Simulation summary

Within r2SCAN+rVV10, RbAg2BiBr6 (space group R3) is found to have an energy above the hull (EAH) of 35 meV atom⁻¹, a cohesive energy per atom of 2.75 eV/atom, a ρ_calc of 5.16 g/cc and a formation energy per atom including spin-orbit coupling of -0.848 eV/atom.
K2CaHgCl6 (space group R3) was studied in r2SCAN+rVV10, where its energy above the hull (EAH) equals 44 meV atom⁻¹, its cohesive energy per atom equals 3.27 eV/atom, its ρ_calc equals 3.13 g/cc and its formation energy per atom including spin-orbit coupling equals -1.998 eV/atom.
Within r2SCAN+rVV10, C12H6N4 (space group P-1) is found to have an energy above the hull (EAH) of 293 meV atom⁻¹, a cohesive energy per atom of 5.57 eV/atom and a ρ_calc of 1.51 g/cc.
LiScO2 (space group I4_1/amd) was studied in r2SCAN meta-GGA, where its energy above the hull (EAH) equals 0.0 meV atom⁻¹, its cohesive energy per atom equals 6.07 eV/atom and its ρ_calc equals 3.44 g/cc.
Ag(O2)F (space group P21) was studied in r2SCAN+rVV10, where its energy above the hull (EAH) equals 78 meV atom⁻¹, its cohesive energy per atom equals 2.98 eV/atom and its ρ_calc equals 4.91 g/cc.
Eu3P3N7 (space group P2/c) was studied in r2SCAN meta-GGA, where its energy above the hull (EAH) equals 0.0 meV atom⁻¹, its cohesive energy per atom equals 5.01 eV/atom and its ρ_calc equals 6.24 g/cc.
VO2 (space group Imm2) was studied in r2SCAN+U, where its energy above the hull (EAH) equals 29 meV atom⁻¹ and its ρ_calc equals 4.09 g/cc. As measured, VO2 (monoclinic, P21/c) has a density of 4.65 g/cm³ (X-ray density).
HgCrTeO6 (space group C2/c) was studied in r2SCAN meta-GGA, where its energy above the hull (EAH) equals 12 meV atom⁻¹, its cohesive energy per atom equals 3.86 eV/atom, its ρ_calc equals 6.76 g/cc and its formation energy per atom including spin-orbit coupling equals -1.267 eV/atom.